According to PBEsol, orthorhombic Nb2 Ni1 Si2 (Immm) has a unit cell volume of 139.7 Å³, a number of atoms in the cell of 10 and a volume per atom of 13.97 Å³. At the r2SCAN level, orthorhombic Cd1 S3 Zn2 (Cmc21) shows a unit cell volume (Z = 4) of 511.9 Å³ and a volume per atom of 21.33 Å³. At the HSE06 level, trigonal Ag2 K1 Se2 Tl1 (P-3m1) shows a unit cell volume (Z = 1) of 164.6 Å³. At the PET-OMat-S (machine-learned potential) level, FePd6In (P4/mmm) shows a unit cell volume (Z = 1) of 124.4 Å³. At the r2SCAN level, tetragonal Al2 Mn1 Ti1 (P4/mmm) shows a unit cell volume of 59.76 Å³ and a number of formula units Z of 1. At the r2SCAN+D3(BJ) level, monoclinic Al1 As2 In2 P1 (Cm) shows a unit cell volume (Z = 2) of 303.3 Å³ and a volume per atom of 25.28 Å³. According to PET-OMat-S (machine-learned potential), Pd2Cd3In3 (Amm2) has a unit cell volume (16 atoms) of 343.0 Å³ and a volume per atom of 21.44 Å³. At the r2SCAN level, Al2SiO5 (C2/m) shows a unit cell volume (16 atoms) of 145.9 Å³. According to HSE06, hexagonal Rb1 S4 Sc2 Tl1 (P-6m2) has a unit cell volume (Z = 1) of 190.3 Å³. According to rev-vdW-DF2, trigonal Hf2 Se4 Te2 Zr1 (P3m1) has a unit cell volume of 239.4 Å³, a number of atoms in the cell of 9 and a volume per atom of 26.60 Å³. According to r2SCAN, monoclinic Ag1 Au4 I5 (C2) has a unit cell volume of 1437 Å³ and a number of formula units Z of 4. According to PBEsol, FePd (P63/mmc) has a unit cell volume (4 atoms) of 52.92 Å³.